Simulation summary

According to r2SCAN meta-GGA, In4BSb5 (space group Imm2, no. 44) (biaxially strained by -0.5% in the (001) plane) has a minimum optical phonon frequency ω_min at the Γ point (imaginary modes negative) of 35.33 cm^-1.

According to r2SCAN meta-GGA, Mg3NpZr2N6 (space group C2/m) has a V/N of 12 Å³/atom.

At the r2SCAN meta-GGA level, InMg3 (space group I4/mmm, no. 139) shows a nearest-neighbour bond length d(Mg–In) of 3.16 Å and a Mg–Mg nearest-neighbor distance of 3.16 Å.

According to r²SCAN+U, Np3MgK4O12 (space group Im-3m, no. 229) has a number of 3p electrons per potassium atom in filled states of 6.0, a barycentre of the filled part of the K 3p band referenced to the valence band edge E_v of -11.43 eV, a number of 6d electrons per neptunium atom in filled states of 1.7, a barycentre of the filled part of the Np 6d band referenced to the valence band edge E_v of -2.95 eV, a number of 5f electrons per neptunium atom in filled states of 3.6 and a barycentre of the filled part of the Np 5f band referenced to the valence band edge E_v of -1.18 eV.

At the r²SCAN+U level, Li2AlVO4 (space group P-1) shows a ⟨V_Bader⟩(Li) of 2.9 Å^3, a ⟨V_Bader⟩(Al) of 3.2 Å^3, a ⟨V_Bader⟩(V) of 7.6 Å^3 and a ⟨V_Bader⟩(O) of 12.9 Å^3.

At the r2SCAN meta-GGA level, CdNa2KH5 (space group Immm, no. 71) (in the KNa2MgH5 lattice) shows a theoretical band gap of 1.4 eV.

According to Boltzmann equation in PET-MAD, on a structure that the potential relaxed and DFT didn't, Ru2Ba7O12 (space group P2_12_12, no. 18) (temperature: 300) has a ratio of coherences' conductivity κ_C to total lattice thermal conductivity at 300 K (Boltzmann equation, machine-learned force field) of 54.28 %, a proportion of heat-carrying phonon scattering due to 4-phonon interactions at 300 K (Peierls-Boltzmann equation, machine-learning force field) of 7.0 %, a MLIP-BTE mean free path Λ_50 at 50% thermal conductivity accumulation at 300 K of 3.5 nm, a lattice thermal conductivity κ_a at 300 K (Boltzmann transport, ML potential) of 0.69 W/(m K), a BTE-calculated LTC along the b axis at 300 K using a machine-learning force field (MLFF) of 0.76 W/(m K) and a κ_L,c(300 K) from MLIP + phonon BTE of 0.58 W/(m K).

According to r²SCAN+rVV10, glassy Se0.5Te0.42Ge0.08 (remark: a learned potential made the glass; this method failed its lab check; its conductivities tend to be low) has a harmonic (Allen-Feldman) thermal conductivity at 100 K of 0.127 W/(m K), a harmonic (Allen-Feldman) thermal conductivity at 150 K of 0.132 W/(m K), a harmonic (Allen-Feldman) thermal conductivity at 200 K of 0.134 W/(m K), a harmonic (Allen-Feldman) thermal conductivity at 250 K of 0.135 W/(m K), a harmonic (Allen-Feldman) thermal conductivity at 400 K of 0.136 W/(m K) and a harmonic (Allen-Feldman) thermal conductivity at 500 K of 0.136 W/(m K).

At the LDA+SOC level, Fe3V (space group I4/mmm, no. 139) (remark: doubtful) shows a mean density of states in a window of roughly ±0.2 eV centred on E_F of 0.966 states/eV per atom, a maximum site-projected spin moment of 2.132 μB and a maximum absolute m_orb over all atomic sites of 0.062 μB.

According to r²SCAN+rVV10, Sn2AgTeSe2 (space group Cmc2_1, no. 36) has a theoretical band gap of 0.0 eV.

At the r²SCAN+rVV10 level, Fr3BAs2 (space group C2/c, no. 15) shows an As quadrupolar coupling magnitude of 22.9 MHz and a highest As NQR frequency of 12.0 MHz.

At the PET-MAD, by classical dynamics at 300 K level, MoVC (space group P3m1, no. 156) (temperature: 1600) shows a coefficient of linear thermal expansion (CLTE) at 300 K from MD simulations using a universal machine-learning potential of 6.3 ×10⁻⁶ K⁻¹.

At the r2SCAN meta-GGA level, Al5Ga4Zn (space group Pmmm, no. 47) shows a theoretical band gap of 0.0 eV.

At the HSE06 hybrid DFT level, ScCaNaF6 (space group P3, no. 143) shows a minimum optical phonon frequency ω_min at the Γ point (imaginary modes negative) of 69.09 cm^-1.

According to r²SCAN+rVV10 with HSE06 band edges, SnF4(001) deposited on WSe2(0001), fit 2 has an E_v(SnF4) - E_v(WSe2) of -5.27 eV and an E_c(SnF4) - E_c(WSe2) of -1.15 eV.

According to r2SCAN meta-GGA, BaB5O7F3 (space group Cmc2_1, no. 36) has a ⟨V_Bader⟩(Ba) of 23.1 Å^3, a ⟨V_Bader⟩(B) of 1.3 Å^3, a ⟨V_Bader⟩(O) of 15.4 Å^3 and a ⟨V_Bader⟩(F) of 16.2 Å^3.

At the r2SCAN meta-GGA level, Al7Cu2Y2La (space group R-3m, no. 166) (remark: metallic, and in good metals electrons carry most of the heat) shows a κ_el at 300 K from the Wiedemann–Franz relation of 31 W/(m K), a K/μ of 1.34, a P-wave velocity V_P of 6.28 km/s, a transverse sound velocity of 3.84 km/s, a Debye-averaged speed of sound of 4.24 km/s, a Debye characteristic temperature of 475 K and a minimum lattice thermal conductivity κ_min of 1.1 W/(m K).

At the r²SCAN+rVV10 level, C6H6N4O (space group P2_1/c, no. 14) shows an average Bader charge of C of 0.78 e, an average Bader charge of H of 0.28 e, an average Bader charge of O of -1.25 e and an average Bader charge of N of -1.28 e.

At the HSE06 hybrid DFT level, GaLiRh4Ge2 (space group P4/mmm, no. 123) shows a theoretical band gap of 0.0 eV.

According to DFT (PBEsol), MgCa2NP (space group P4/mmm, no. 123) has a V/N of 18 Å³/atom.

According to r2SCAN meta-GGA, B1 scandium monosulphide has an absorption cross section per unit volume of a small sphere in water from 400 to 700 nm of 58 μm²/μm³ and an absorption cross section per unit volume of a small sphere in water from 700 to 1350 nm of 3.3 μm²/μm³.

According to r2SCAN meta-GGA, ZrIn3Y3Te8 (space group R-3m, no. 166) has a V/N of 35 Å³/atom.

At the r2SCAN meta-GGA level, Ga3Zr6C2N (space group C2/m, no. 12) shows a real part ε_1 of the complex permittivity for 633 nm light of 1.7 and an Im(ε) at 633 nm of 21.

At the r²SCAN+rVV10 with HSE06 band edges level, F(Se) in AlAuSe2 (space group Ibam, no. 72) (defect formation energy minimized over growth conditions) shows a formation energy in the +1 charge state with the Fermi level at the valence band maximum of 2.18 eV, a formation energy in the -1 charge state with the Fermi level at the valence band maximum of 2.93 eV, a formation energy in the -2 charge state with the Fermi level at the valence band maximum of 5.03 eV and a formation energy in the -3 charge state with the Fermi level at the valence band maximum of 7.10 eV.